r2SCAN run on Ni3GeAs5 (Pmn21) finished: volume of the conventional unit cell = 290.7 Å³, number of formula units Z = 2, volume per atom = 16.15 Å³
PBEsol run on orthorhombic Sc₂Hf₃Zr₃N₈ (Fmmm) finished: conventional cell volume = 732.8 Å³, number of atoms in the cell = 64